DFT results

formula & symmetry & functional & result \\
\hline
Ni₃Co₂Fe₅ & #12 & r2SCAN & states at the Fermi level per eV per atom of its element (Fe 3d) 0.61; states at the Fermi level per eV per atom of its element (Co 3d) 0.24; states at the Fermi level per eV per atom of its element (Ni 3d) 0.43 \\
La3Ag4Sn2Ge2 & Immm & r2SCAN & states at the Fermi level per eV per atom of its element (Ge 4p) 0.12 \\
Fe₁₇Ce₂C₃ & #166 & r2SCAN & states at the Fermi level per eV per atom of its element (Ce 5d) 0.43; states at the Fermi level per eV per atom of its element (Ce 4f) 1.60; states at the Fermi level per eV per atom of its element (Fe 3d) 0.40; states at the Fermi level per eV per atom of its element (C 2p) 0.47 \\
InPd₃Ba₂ & #166 & r2SCAN & states at the Fermi level per eV per atom of its element (Ba 5d) 0.70; states at the Fermi level per eV per atom of its element (Pd 4d) 0.27; states at the Fermi level per eV per atom of its element (In 5s) 0.079; states at the Fermi level per eV per atom of its element (In 5p) 0.84 \\
Fe₈MnHf₃ & #160 & r2SCAN & states at the Fermi level per eV per atom of its element (Hf 5d) 0.28; states at the Fermi level per eV per atom of its element (Mn 3d) 0.15; states at the Fermi level per eV per atom of its element (Fe 3d) 0.29 \\
BiGaSr₂Sb & #59 & r²SCAN+rVV10 & states at the Fermi level per eV per atom of its element (Sb 5p) 0.11 \\
Al₄Cu₃NiY₂ & #115 & r2SCAN & states at the Fermi level per eV per atom of its element (Y 4d) 0.92; states at the Fermi level per eV per atom of its element (Ni 3d) 0.66; states at the Fermi level per eV per atom of its element (Cu 3d) 0.11; states at the Fermi level per eV per atom of its element (Al 3p) 0.45 \\
Ga₂FeTa₃Zr₃ & #189 & r2SCAN & states at the Fermi level per eV per atom of its element (Zr 4d) 0.74; states at the Fermi level per eV per atom of its element (Ta 5d) 0.79; states at the Fermi level per eV per atom of its element (Fe 3d) 0.63; states at the Fermi level per eV per atom of its element (Ga 4s) 0.009; states at the Fermi level per eV per atom of its element (Ga 4p) 0.22 \\
V₆Li₂O₁₅ & #12 & r²SCAN+U & states at the Fermi level per eV per atom of its element (V 3d) 0.36; states at the Fermi level per eV per atom of its element (O 2p) 0.042 \\
6H-Ir₂YBa₃O₉ & - & r2SCAN & states at the Fermi level per eV per atom of its element (Ba 5d) 0.045; states at the Fermi level per eV per atom of its element (Y 4d) 0.021; states at the Fermi level per eV per atom of its element (Ir 5d) 1.02; states at the Fermi level per eV per atom of its element (O 2p) 0.22 \\
VTe₂ & #12 & r²SCAN+rVV10 & states at the Fermi level per eV per atom of its element (V 3d) 0.78; states at the Fermi level per eV per atom of its element (Te 5s) 0.008; states at the Fermi level per eV per atom of its element (Te 5p) 0.29 \\
AgNiZr₄ & #124 & r2SCAN & states at the Fermi level per eV per atom of its element (Zr 4d) 1.20; states at the Fermi level per eV per atom of its element (Ni 3d) 0.39; states at the Fermi level per eV per atom of its element (Ag 4d) 0.069 \\